As measured, TaAl3 (phase not stated) has a work function of 3 eV (1500 K, approximate).
Task: estimate the DFT (r2SCAN) result for the (112) surface of D022 TaAl3 [I4/mmm].
Answer: E_vac − EF 4.36 eV

Q: What does DFT (r2SCAN) give for Mo3Mn (118) [P4/mmm]?
A: The E_vac − EF is 4.13 eV.

Q: What does DFT (r2SCAN) give for Hf2Zr6Pd3Ag (110) [P4/mmm]?
A: The E_vac − EF is 3.79 eV.

Q: What does DFT (r2SCAN) give for CaCuAuSi2 (101) [I-4m2] (top layer Cu, then Si)?
A: The E_vac − EF is 4.92 eV.

Task: estimate the DFT (r2SCAN) result for bilayer Ruddlesden-Popper Sr3Mo2O7 (101).
Answer: E_vac − EF 1.63 eV

Q: What does DFT (r2SCAN) give for Tm2Au2In (110) [P4/mbm] (top layer 2 In, then Tm)?
A: The E_vac − EF is 4.30 eV.

Task: estimate the DFT (r2SCAN) result for TiFeCoSi (110) [F-43m].
Answer: E_vac − EF 4.35 eV

Q: What does DFT (r2SCAN) give for SrPd5 (10-11) [P6/mmm] (top layer SrPd2, then Pd)?
A: The E_vac − EF is 3.71 eV.